We ran r2SCAN on cubic NaWO3 (space group Pm-3m, No. 221) and found that its volume of the unit cell is 58.38 Å³ and its number of formula units Z is 1. We ran r2SCAN on trigonal NbSi4C5 (space group P3m1, No. 156) and found that its volume of the unit cell is 111.4 Å³ and its number of formula units Z is 1. We ran PBEsol+U+D4 on trigonal ordered Mg0.5Zn0.5O (space group P-3m1, No. 164) and found that its volume of the unit cell is 113.1 Å³, its number of atoms in the cell is 12 and its volume per atom is 9.425 Å³. We ran PBE on monoclinic Zn2SSe (space group Cm, No. 8) and found that its volume of the unit cell is 524.6 Å³, its number of formula units Z is 6 and its volume per atom is 21.86 Å³. We ran r2SCAN+U on monoclinic WSi2O6 (space group C2/c, No. 15) and found that its volume of the unit cell (Z = 4) is 444.6 Å³. When hexagonal CaHgGe (space group P63/mmc, No. 194) is calculated with PBEsol, the volume of the unit cell is 141.9 Å³ and the number of atoms in the cell is 6. We ran PET-MAD-S 1.6+D3(BJ) (machine-learned potential) on CB4Cl6O (space group R3m) and found that its volume of the unit cell (hexagonal axes) is 767.8 Å³, its number of formula units Z is 3 and its volume per atom is 21.33 Å³. We ran r2SCAN on orthorhombic Ta2W3Ge (space group Cmmm, No. 65) and found that its volume of the unit cell is 195.7 Å³ and its number of formula units Z is 2. We ran HSE06 on orthorhombic AuAsS (space group Pnma, No. 62) and found that its volume of the unit cell (12 atoms) is 273.4 Å³. When Y3GaS6 (space group Cmc21) is calculated with MACE-MPA-0 (machine-learned potential), the volume of the unit cell (40 atoms) is 925.8 Å³ and the volume per atom is 23.15 Å³. When trigonal KSc4B6O2 (space group P-3m1, No. 164) is calculated with r2SCAN, the volume of the unit cell is 145.3 Å³ and the number of atoms in the cell is 13. We ran MACE-MPA-0+D3(BJ) (machine-learned potential) on monoclinic Ca2BiTaO6 (space group P21/c, No. 14) and found that its volume of the unit cell (20 atoms) is 279.9 Å³. We ran r2SCAN on orthorhombic ErReB4 (space group Pbam, No. 55) and found that its volume of the unit cell (24 atoms) is 244.1 Å³. We ran r2SCAN on tetragonal TiCrSn (space group I4mm, No. 107) and found that its volume of the unit cell (6 atoms) is 106.4 Å³. We ran PET-OMat-S (machine-learned potential) on hexagonal V4ZnSnC2 (space group P-6m2, No. 187) and found that its volume of the unit cell (Z = 1) is 102.5 Å³. We ran PBEsol on HgSnSTe (space group R3m) and found that its volume of the unit cell (hexagonal axes, 24 atoms) is 606.2 Å³. We ran PBEsol on GeSi3 (space group P-4m2) and found that its volume of the unit cell (4 atoms) is 82.44 Å³. We ran r2SCAN on cubic TeO2 (space group Ia-3, No. 206) and found that its volume of the unit cell (Z = 32) is 1537 Å³. We ran AM05 on HfCuAl (space group P4/nmm) and found that its volume of the unit cell is 97.77 Å³ and its number of formula units Z is 2. When rhombohedral LaMgPd4Al2 (space group R-3m, No. 166) is calculated with r2SCAN, the volume of the unit cell (hexagonal axes, 24 atoms) is 429.8 Å³. We ran PET-MAD-S 1.6 (machine-learned potential) on Nb2GeSn (space group P-6m2) and found that its volume of the unit cell is 76.14 Å³ and its number of formula units Z is 1. When monoclinic PtReS4 (space group P2/m, No. 10) is calculated with rev-vdW-DF2, the volume of the unit cell is 108.3 Å³, the number of atoms in the cell is 6 and the volume per atom is 18.05 Å³. We ran PET-OMat-S (machine-learned potential) on cubic TaAlCu4 (space group F-43m, No. 216) and found that its volume of the unit cell is 321.5 Å³ and its number of atoms in the cell is 24. When FeVAs2O8F2 (space group P-1) is calculated with GAM, the volume of the unit cell is 183.7 Å³ and the number of atoms in the cell is 14.